DFT results

Cu10Mn3S8 [Cc, monoclinic] / r²SCAN / conventional cell volume: 1387 Å³ / number of atoms in the cell: 84
LiCuAl2Se4 [I-4] / rev-vdW-DF2 / volume of the unit cell (16 atoms): 362.3 Å³
Cr3BP [Cmcm] / SevenNet-0 (machine-learned potential) (remark: doubtful: it relaxed to a cell whose proportions differ from the given one's by over 8%) / cell volume (Z = 4): 206.3 Å³
tetragonal yttrium oxyfluoride / PET-OMat-S (machine-learned potential) / unit cell volume (6 atoms): 81.84 Å³
PbGeSi4N8 [I-4, tetragonal] / PET-OMat-S (machine-learned potential) / unit-cell volume (Z = 2): 314.5 Å³
Zr2HfS4Se2 [Cm, monoclinic] / rev-vdW-DF2 / cell volume (18 atoms): 418.4 Å³ / volume per atom: 23.25 Å³
BaGaBi [P-3m1, trigonal] / r²SCAN+rVV10 / unit cell volume (6 atoms): 201.4 Å³
Ag2Ga2Te3S [C2, monoclinic] / r²SCAN+rVV10 / unit cell volume: 441.8 Å³ / number of formula units Z: 2
Er2Rh3SiH2 [Cm, monoclinic] / r²SCAN / unit cell volume: 217.1 Å³ / number of formula units Z: 2
orthorhombic barium metaplumbate / r²SCAN / unit-cell volume: 315.8 Å³ / number of formula units Z: 4
La5Sn3C [P63/mcm] / r²SCAN+rVV10 / unit-cell volume (Z = 2): 542.2 Å³ / volume per atom: 30.12 Å³
Sr4Ta2O9 [P63/m, hexagonal] / HSE / cell volume (Z = 2): 471.2 Å³ / volume per atom: 15.71 Å³
Cu2InGaTeS3 [P1, triclinic] / r²SCAN / conventional cell volume: 175.3 Å³ / number of formula units Z: 1
Pt5ZnSi [P4/mmm, tetragonal] / GGA-PBEsol / volume of the conventional unit cell: 104.6 Å³ / number of formula units Z: 1
Pd5InAs [P4/mmm, tetragonal] / MACE-MPA-0 (machine-learned potential) / unit cell volume (Z = 1): 116.7 Å³ / volume per atom: 16.67 Å³
SnGeSeTe [Pm, monoclinic] / rVV10 / unit-cell volume: 237.6 Å³ / number of atoms in the cell: 8 / volume per atom: 29.70 Å³
BAl6Sb3As4 [C2/m, monoclinic] / GGA-PBEsol / unit cell volume: 538.7 Å³ / number of atoms in the cell: 28 / volume per atom: 19.24 Å³
Pd3Cd3As2 [Pm] / GGA-PBEsol / unit cell volume (8 atoms): 145.9 Å³
Sc6Sn2N [P-3m1, trigonal] / GGA-PBEsol / cell volume V (9 atoms): 175.0 Å³
MgPb3Sn2S6 [P3m1] / GGA-PBEsol / volume of the conventional unit cell (Z = 1): 284.0 Å³
ZrMnB4 [Pbam, orthorhombic] / r²SCAN / volume of the unit cell: 214.8 Å³ / number of formula units Z: 4
RbAu3Se2 [P-3m1, trigonal] / PET-MAD-S 1.6+D3(BJ) (machine-learned potential) / volume of the unit cell: 165.2 Å³ / number of formula units Z: 1
Co3CuAg2Sn2 [Pmm2, orthorhombic] / GGA-PBE (remark: doubtful) / cell volume (Z = 1): 124.8 Å³
IrRu3 [Pmmm, orthorhombic] / PET-OMAD-S (machine-learned potential) / volume of the unit cell: 54.10 Å³ / number of atoms in the cell: 4
Ba4Ge3O10 [I4/mmm, tetragonal] / rigid-ion Morse (force field) / cell volume V (34 atoms): 444.9 Å³
LaRh2Si2 [I4/mmm] / r²SCAN / volume of the conventional unit cell: 176.1 Å³ / number of formula units Z: 2
GaB2As3 [P3m1, trigonal] / PBEsol+D3(BJ) / unit cell volume (Z = 2): 192.9 Å³
Y2Te2O7 [P2/c, monoclinic] / r²SCAN / volume of the unit cell (22 atoms): 329.3 Å³
HfAsBi [P4/nmm, tetragonal] / PET-OMat-S (machine-learned potential) / volume of the unit cell (Z = 2): 145.5 Å³ / volume per atom: 24.24 Å³
cobalt(II) iodide (CoI2) [C2/m, monoclinic] / vdW-DF-C09 (remark: doubtful) / volume of the conventional unit cell: 158.3 Å³ / number of atoms in the cell: 6
RaPa2O6 [P-3m1, trigonal] / r²SCAN / unit-cell volume: 137.6 Å³ / number of atoms in the cell: 9
P6S19 [P1] / r²SCAN+D4 / unit cell volume: 667.5 Å³ / number of atoms in the cell: 25